Computed values

Task: estimate the a learned potential, harmonic, on a structure that the potential relaxed and DFT didn't result for Re3SnAs2P4 (I4/mmm) (element: Sn).
Answer: upper-to-lower edge frequency ratio of the lowest phonon band gap (machine-learning potential, 1 if no gap) 1, ZPE (MLIP) 44.6 meV per atom, MLIP vibrational entropy S_vib at 298 K 251 J/(mol K), Sn phonon band center (MLIP) 164 cm-1 and MLIP-predicted per-axis RMS thermal displacement of Sn atoms at 298 K 0.061 Å

Q: What does PBEsol, harmonic, at constant volume give for Zr3Ta5V16 (P-43m)?
A: The vibrational heat capacity at 298 K from PBEsol harmonic phonon calculations is 559 J/(mol K).

Q: What does r2SCAN, harmonic give for YZrO2N (P63cm)?
A: The r2SCAN ratio of the top to the bottom of the first phonon gap (1 if gapless) is 1.03, the zero-point energy (r2SCAN) is 64.7 meV per atom and the r2SCAN vibrational entropy at 298 K is 94.0 J/(mol K).

Task: estimate the PET-OMAD-S (machine-learned potential) result for MgZnSe2 (R3m).
Answer: wavenumber of the lowest-lying optical phonon at the Brillouin zone centre (negative if imaginary) 49.59 cm-1, orientation-averaged linear thermal expansion coefficient α_L(300 K) 6.357 ppm/K, mode-averaged Grüneisen parameter at T = 300 K 0.628, heat capacity C_p at 300 K 93.68 J/(mol K) and entropy at 298.15 K 140.16 J/(mol K)

Q: What does DFT (PBEsol) give for PtCuAl2 (P-6m2)?
A: The entropy at 298.15 K is 133.92 J/(mol K).

Task: estimate the DFT (PBEsol) result for Ga2PAs (P3m1).
Answer: entropy at 298.15 K 119.40 J/(mol K)

Task: estimate the DFT (PBEsol) result for BeCdSeTe (Pmm2).
Answer: wavenumber of the lowest-lying optical phonon at the Brillouin zone centre (negative if imaginary) 64.44 cm-1, orientation-averaged linear thermal expansion coefficient α_L(300 K) 7.339 ppm/K, mode-averaged Grüneisen parameter at T = 300 K 0.809, heat capacity C_p at 300 K 91.12 J/(mol K) and entropy at 298.15 K 140.44 J/(mol K)

Task: estimate the r2SCAN, harmonic result for FrLaO2 (P63/mmc).
Answer: r2SCAN ratio of the top to the bottom of the first phonon gap (1 if gapless) 1, zero-point energy (r2SCAN) 34.2 meV per atom and r2SCAN vibrational entropy at 298 K 140.0 J/(mol K)

Task: estimate the r2SCAN+rVV10, quasi-harmonic to first order, at constant pressure result for La2ZnO2Cl4 (P-4m2).
Answer: constant-pressure heat capacity C_p at 300 K computed with the r2SCAN functional 205.2 J/(mol K)

Q: What does PET-OMAD, quasi-harmonic to first order, at constant pressure (on a structure that the potential relaxed and DFT didn't) give for Hf4Zr4N (P-3m1)?
A: The molar heat capacity C_p at 300 K using a machine-learning force field is 211.5 J/(mol K).

Task: estimate the r2SCAN, harmonic result for LiBeBO3 (Cc).
Answer: r2SCAN ratio of the top to the bottom of the first phonon gap (1 if gapless) 1, zero-point energy (r2SCAN) 114.6 meV per atom and r2SCAN vibrational entropy at 298 K 49.2 J/(mol K)

Task: estimate the r2SCAN+rVV10, harmonic, at constant volume result for Sc2Ta4O2Se11 (P-1).
Answer: C_V(298 K) from r2SCAN harmonic phonons 437 J/(mol K)

Task: estimate the PET-OMAD-S (machine-learned potential) result for half-Heusler TiNiGe.
Answer: wavenumber of the lowest-lying optical phonon at the Brillouin zone centre (negative if imaginary) 241.3 cm-1, orientation-averaged linear thermal expansion coefficient α_L(300 K) 8.690 ppm/K, mode-averaged Grüneisen parameter at T = 300 K 1.494, heat capacity C_p at 300 K 68.67 J/(mol K) and entropy at 298.15 K 78.54 J/(mol K)

Task: estimate the PET-OMAD, quasi-harmonic to first order, at constant pressure (on a structure that the potential relaxed and DFT didn't) result for CaAgHg (P-62m).
Answer: molar heat capacity C_p at 300 K using a machine-learning force field 76.5 J/(mol K)

Q: What does self-consistent phonons (a learned potential corrected by r2SCAN, on DFT's structure as the potential relaxed it when warm) give for SrAlSiH (P3m1) (temperature: 300)?
A: The vibrational entropy at 300 K from SCPH with an r2SCAN-corrected machine-learning potential is 89.6 J/(mol K) and the minimum T with no imaginary phonon modes (SCPH + r²SCAN-corrected MLIP) is 0.0 K.

Q: What does r2SCAN, harmonic give for Na3Tm5Ag2Te10 (P-3m1) (element: Ag)?
A: The r2SCAN ratio of the top to the bottom of the first phonon gap (1 if gapless) is 1, the zero-point energy (r2SCAN) is 17.9 meV per atom, the r2SCAN vibrational entropy at 298 K is 928 J/(mol K), the Ag phonon band center from r2SCAN is 50 cm-1 and the r²SCAN average force constant of silver is 18 N/m.

Task: estimate the PET-MAD corrected by r2SCAN, by thermodynamic integration result for NbSb2 (C2/m).
Answer: enthalpy of fusion from a DFT-corrected potential 102.0 kJ/mol, solid-to-liquid volume change predicted by a DFT-corrected ML potential 23.2 % and melting temperature T_m 1437 K

Task: estimate the PBEsol, harmonic result for RbCuSe (P63/mmc) (element: Cu).
Answer: ω_upper/ω_lower for the first phonon band gap (PBEsol, 1 if none) 1.2, ZPE (PBEsol) 20.9 meV per atom, phonon entropy at 298 K calculated with the PBEsol functional 129.9 J/(mol K), vibrational heat capacity at 298 K from PBEsol harmonic phonon calculations 72.6 J/(mol K), PBEsol copper phonon band center 128 cm-1 and PBEsol rms displacement of Cu along one axis at 298 K 0.115 Å

Task: estimate the a learned potential, harmonic, at constant volume, on a structure that the potential relaxed and DFT didn't result for MoRuGe (Pnma) (element: Ge).
Answer: lattice specific heat C_v at 298 K (harmonic phonons, ML potential) 69.3 J/(mol K)

Task: estimate the PET-OMat, harmonic (on a structure that the potential relaxed and DFT didn't) result for ZrCl3 (Pnma).
Answer: upper-to-lower edge frequency ratio of the lowest phonon band gap (machine-learning potential, 1 if no gap) 1.52, ZPE (MLIP) 29.3 meV per atom, MLIP vibrational entropy S_vib at 298 K 160.8 J/(mol K) and lattice specific heat C_v at 298 K (harmonic phonons, ML potential) 93.6 J/(mol K)
Experimentally, ZrCl3 (phase not stated) has a standard entropy of 34.8 cal/(mol K) (298 K) and a heat capacity of 96.2 J/(mol K) (298 K).

Task: estimate the DFT (PBEsol) result for ZrHfO4 (I41/a).
Answer: entropy at 298.15 K 115.32 J/(mol K)

Q: What does DFT (PBE) give for Pd (Fm-3m) (at 8 GPa)?
A: The orientation-averaged linear thermal expansion coefficient α_L(300 K) is 9.523 ppm/K, the mode-averaged Grüneisen parameter at T = 300 K is 2.151, the heat capacity C_p at 300 K is 25.51 J/(mol K) and the entropy at 298.15 K is 35.60 J/(mol K).
In experiments on Pd (Fm-3m) at ambient pressure, the linear thermal expansion coefficient is 11.8 10⁻⁶/K (273 to 373 K), the heat capacity is 25.9 J/(mol K) (273 to 373 K) and the standard entropy is 37.6 J/(mol K) (298 K). In experiments on Pd (fcc, Fm-3m) at ambient pressure, the Grüneisen parameter is 2.23 (298 K, from expansion, compressibility and heat capacity).

Q: What does DFT (PBEsol) give for Ga2S3 (R-3c)?
A: The wavenumber of the lowest-lying optical phonon at the Brillouin zone centre (negative if imaginary) is 72.59 cm-1, the orientation-averaged linear thermal expansion coefficient α_L(300 K) is 11.14 ppm/K, the mode-averaged Grüneisen parameter at T = 300 K is 1.502, the heat capacity C_p at 300 K is 115.05 J/(mol K) and the entropy at 298.15 K is 144.45 J/(mol K).
In experiments on Ga2S3 (Cc), the heat capacity is 25 cal/(mol K) (298 K) and the standard entropy is 139.8 J/(mol K) (298 K).

Q: What does DFT (PBEsol) give for In3GaN4 (P-4m2)?
A: The wavenumber of the lowest-lying optical phonon at the Brillouin zone centre (negative if imaginary) is 91.13 cm-1, the orientation-averaged linear thermal expansion coefficient α_L(300 K) is 4.035 ppm/K, the mode-averaged Grüneisen parameter at T = 300 K is 0.793, the heat capacity C_p at 300 K is 154.48 J/(mol K) and the entropy at 298.15 K is 171.36 J/(mol K).

Q: What does PBEsol, harmonic give for CsKTe3 (Cmc21)?
A: The ω_upper/ω_lower for the first phonon band gap (PBEsol, 1 if none) is 1, the ZPE (PBEsol) is 13.7 meV per atom, the phonon entropy at 298 K calculated with the PBEsol functional is 268.0 J/(mol K) and the vibrational heat capacity at 298 K from PBEsol harmonic phonon calculations is 123.0 J/(mol K).

Task: estimate the PET-OMAD-S (machine-learned potential) result for bromellite (BeO) (under an applied pressure of 12 GPa).
Answer: entropy at 298.15 K 13.706 J/(mol K)
Experiment gives BeO (hexagonal, P63mc) at ambient pressure a standard entropy of 3.37 cal/(mol K).

Task: estimate the r2SCAN, quasi-harmonic to first order, at constant pressure, with the electrons' part, if any result for LuBi2O4I (P4/mmm).
Answer: constant-pressure heat capacity C_p at 300 K computed with the r2SCAN functional 176.0 J/(mol K)

Q: What does a learned potential, harmonic, at constant volume, on a structure that the potential relaxed and DFT didn't give for Sr2PdC3 (P3m1)?
A: The lattice specific heat C_v at 298 K (harmonic phonons, ML potential) is 101.4 J/(mol K).

Task: estimate the DFT-LDA result for Mg4SiGe (P4/mmm).
Answer: orientation-averaged linear thermal expansion coefficient α_L(300 K) 14.19 ppm/K, mode-averaged Grüneisen parameter at T = 300 K 1.360, heat capacity C_p at 300 K 138.78 J/(mol K) and entropy at 298.15 K 163.32 J/(mol K)

Task: estimate the PET-OMAD, harmonic, on a structure that the potential relaxed and DFT didn't result for Ba3SnO (P63/m) (element: Ba).
Answer: upper-to-lower edge frequency ratio of the lowest phonon band gap (machine-learning potential, 1 if no gap) 1.06, ZPE (MLIP) 19.7 meV per atom, MLIP vibrational entropy S_vib at 298 K 239.5 J/(mol K), Ba phonon band center (MLIP) 72 cm-1 and mean force constant ⟨F⟩ of barium calculated with a machine-learning interatomic potential 50 N/m

Task: estimate the r2SCAN, harmonic result for Ac2HAsO2 (Imm2).
Answer: r2SCAN ratio of the top to the bottom of the first phonon gap (1 if gapless) 3.67, zero-point energy (r2SCAN) 57.9 meV per atom, r2SCAN vibrational entropy at 298 K 181.8 J/(mol K) and C_V(298 K) from r2SCAN harmonic phonons 126.0 J/(mol K)

Q: What does r2SCAN+rVV10, harmonic give for Ta2BSe2 (P-3m1)?
A: The r2SCAN ratio of the top to the bottom of the first phonon gap (1 if gapless) is 2.23, the zero-point energy (r2SCAN) is 47.6 meV per atom and the r2SCAN vibrational entropy at 298 K is 136.5 J/(mol K).